Computed values

At the HSE06+D3(BJ) level, an isolated sheet of PdTaTe2 in P21/c, No. 14 (number of layers: 1) shows a calculated band-gap energy of 0.00 eV.

According to HSE06 hybrid DFT, Ba3SiSe5 in Pnma, No. 62 has a calculated band-gap energy of 3.10 eV. In the lab, it shows a band gap of 2.58 eV (orthorhombic).

According to HSE12, Ga2ZnSr2 in C2/m, No. 12 has a calculated band-gap energy of 0.00 eV.

At the HSE06 hybrid DFT level, RhLiS2 in R-3m, No. 166 shows a calculated band-gap energy of 1.98 eV.

According to HSE06 hybrid DFT, MnZnF4 in P21/c, No. 14 has a calculated band-gap energy of 4.48 eV.

According to HSE06 hybrid DFT, a (100)-oriented ZnPd6Si surface in I4/mmm, No. 139 (t_film = 6.1 Å) has a calculated band-gap energy of 0.00 eV.

At the HSE06 hybrid DFT level, BePbSTe in R3m, No. 160 (at p = 0.5 GPa) shows a calculated band-gap energy of 0.00 eV.

According to HSE06 hybrid DFT, TiSrSi3O9 in P-6c2, No. 188 has a calculated band-gap energy of 5.02 eV.